First-principles data

## La2Fe2O3S2 (space group I4/mmm)
DFT-r2SCAN results
remark: other calculations of this phase find no net moment
total spin moment: 8.00 μB per formula unit

## Rh5La2B4 (space group Fmmm)
DFT-r2SCAN results
total spin moment: 0.00 μB per formula unit

## Cd4MgTh (space group P6/mmm)
DFT-r2SCAN results
total spin moment: 0.00 μB per formula unit

## AlBaSiH (space group P3m1)
r2SCANh results
total spin moment: 0.00 μB per formula unit

## Ir3MgCa4O14 (space group R-3m)
DFT-r2SCAN results
remark: the magnetic order is undecided
total spin moment: 5.35 μB per formula unit

## Cs2RbNiCl6 (space group Fm-3m)
r2SCAN+U+rVV10 results
total spin moment: 1.0 μB per formula unit

## WO3 (space group P2_1/c)
r2SCAN+D4 results
total spin moment: 0.00 μB per formula unit

## SnSeS (space group R3m)
vdW-DF-cx results
total spin moment: 0.00 μB per formula unit

## GeH4 (space group I4_1/a)
r2SCAN+D4 results
total spin moment: 0.00 μB per formula unit

## Li3Sc6Pt4Sb7 (space group R3)
DFT-HSE06 results
total spin moment: 0.00 μB per formula unit

## GaIn8Ag7Cs16Cl48 (space group Fm-3m)
HSEsol results
total spin moment: 0.00 μB per formula unit

## CoTiH4 (space group Cmcm)
DFT-r2SCAN results
total spin moment: 0.00 μB per formula unit

## L12 CrPd3 (space group Pm-3m)
HSEsol results
remark: not the ground state
total spin moment: 3.36 μB per formula unit

## Tl2CdMoF6 (space group Fm-3m)
r2SCAN+U results
total spin moment: 3.18 μB per formula unit

## PbFe2Ba3Se9 (space group P-3m1)
DFT-PBEsol results
remark: another spin order may be lower
total spin moment: 6.02 μB per formula unit

## cubic Laves phase V2Hf
LAK results
remark: in its own antiferromagnetic order
total spin moment: 0.00 μB per formula unit